Simulation summary

- F11 Mn1 Sn2 (space group C2): r²SCAN+U effective density of states in the valence band at room temperature 6.9e+20 cm⁻³, energy separation to the next valence band of the same spin 0.07 eV, energy offset to the valence-band maximum of the other spin channel 0.37 eV
- SrIrF6 (space group P-1): DFT-r2SCAN effective density of states in the valence band at room temperature 2e+21 cm⁻³, energy separation to the next valence band of the same spin 0.00 eV, energy offset to the valence-band maximum of the other spin channel 0.25 eV
- C₈H₆EuNO₈ (space group P1̄): r²SCAN+rVV10 effective density of states in the valence band at room temperature 3.6e+20 cm⁻³, energy separation to the next valence band of the same spin 0.01 eV, energy offset to the valence-band maximum of the other spin channel 0.16 eV
- Am1 Br6 Na3 (space group R3): r²SCAN+rVV10 effective density of states in the valence band at room temperature 2.7e+20 cm⁻³, energy separation to the next valence band of the same spin 0.00 eV, energy offset to the valence-band maximum of the other spin channel 1.05 eV
- Cl7 Cs3 V1 (space group P4/mbm): r²SCAN+U+rVV10 effective density of states in the valence band at room temperature 1e+21 cm⁻³, energy separation to the next valence band of the same spin 0.00 eV, energy offset to the valence-band maximum of the other spin channel 0.02 eV
- O12 P4 V1 (space group C2/m): r²SCAN+U effective density of states in the valence band at room temperature 5.6e+20 cm⁻³, energy separation to the next valence band of the same spin 0.00 eV, energy offset to the valence-band maximum of the other spin channel 0.33 eV
- Ag1 Cr1 Se2 (space group R3m): DFT-r2SCAN effective density of states in the valence band at room temperature 1.6e+20 cm⁻³, energy separation to the next valence band of the same spin 0.00 eV, energy offset to the valence-band maximum of the other spin channel 0.11 eV
- C₁₄H₁₆N₂NiO₆ (space group P2₁/c): r²SCAN+rVV10 effective density of states in the valence band at room temperature 7.3e+20 cm⁻³, energy separation to the next valence band of the same spin 0.00 eV, energy offset to the valence-band maximum of the other spin channel 0.50 eV